Calculated properties

- Zn2STe [R3m, #160]: Stillinger-Weber (force field) cell volume V (hexagonal axes) 291.3 Å³, number of formula units Z 3
- InGaTe3Se2 [Cm]: r²SCAN cell volume V 471.7 Å³, number of atoms in the cell 14
- C12H6Se6 [C2/c, #15]: rVV10 (remark: doubtful: two programs disagree under rVV10) cell volume V (Z = 4) 1470 Å³
- B1 HfN: LAK cell volume V 93.93 Å³, number of formula units Z 4
- TiSiO4 [F-43m, #216]: GGA-PBE cell volume V (24 atoms) 506.8 Å³, volume per atom 21.11 Å³
- CuScO [R3, #146]: r²SCAN cell volume V (hexagonal axes, Z = 72) 2825 Å³
- Ag2CoFeF7 [Ima2]: PBE+U cell volume V 619.5 Å³, number of formula units Z 4
- RbTaNb12O33 [Pmmm, #47]: r²SCAN cell volume V (Z = 1) 721.4 Å³
- Rb2CoO3 [Cmcm, #63]: GGA-PBE cell volume V 494.4 Å³, number of atoms in the cell 24, volume per atom 20.60 Å³
- TbTiSi [P4/nmm, #129]: r²SCAN cell volume V (6 atoms) 124.6 Å³
- wakefieldite (YVO4): HSE cell volume V 317.8 Å³, number of atoms in the cell 24
- elpasolite Cs2NaYF6 [Fm-3m, #225]: vdW-DF-cx cell volume V 751.0 Å³, number of formula units Z 4
- RbIrTcF6 [F-43m, #216]: r²SCAN cell volume V 617.8 Å³, number of atoms in the cell 36
- Mg2Au3Al5 [Cmc21]: r²SCAN cell volume V (40 atoms) 714.4 Å³
- SnBiAsTe [F-43m]: r2SCAN+rVV10 cell volume V (64 atoms) 1842 Å³, volume per atom 28.78 Å³
- AgCo2 [P-3m1]: PET-OMat-S (machine-learned potential) cell volume V 39.85 Å³, number of formula units Z 1
- Sr2HfSe4 [I4/mmm]: OFR2 cell volume V 401.1 Å³, number of atoms in the cell 14
- MnFePtNi [Imm2]: GGA-PBEsol cell volume V (Z = 2) 96.60 Å³
- YSO [Cm, #8]: r²SCAN cell volume V 221.0 Å³, number of atoms in the cell 12
- C20H13BrO2S [P-1, #2]: r2SCAN+rVV10 cell volume V 771.8 Å³, number of formula units Z 2
- zinc blende BP: r2SCAN+D4 cell volume V 92.11 Å³, number of formula units Z 4
- La3CuN3 [P4/mmm]: vdW-DF-C09 cell volume V (7 atoms) 121.8 Å³
- CdInAlO4 [R3m, #160]: GGA-PBE cell volume V (hexagonal axes, Z = 3) 266.9 Å³
- V2WB6 [R-3m, #166]: GGA-PBEsol cell volume V (hexagonal axes) 216.9 Å³, number of atoms in the cell 27, volume per atom 8.032 Å³
- Zr2Ga [I4/mmm, #139]: optB86b-vdW cell volume V 118.3 Å³, number of formula units Z 2
- TaWV2S8 [P3m1, #156]: rVV10 cell volume V 224.0 Å³, number of formula units Z 1, volume per atom 18.66 Å³
- Cu2(NO3)4·5H2O [C2/c, #15]: r2SCAN+rVV10 cell volume V (132 atoms) 1201 Å³
- BiI [Fm-3m, #225]: PBE+D3(BJ) cell volume V 292.6 Å³, number of atoms in the cell 8
- SnV2CGe2 [P3m1, #156]: r2SCAN+rVV10 cell volume V 101.3 Å³, number of formula units Z 1
- CuAgGeS2Te [Cm, #8]: r²SCAN cell volume V (12 atoms) 275.1 Å³, volume per atom 22.93 Å³
- alpha-Li3BN2: r²SCAN cell volume V 111.6 Å³, number of atoms in the cell 12, volume per atom 9.300 Å³
- LiBeAl3Si33C36 [Cm, #8]: r²SCAN cell volume V (148 atoms) 1521 Å³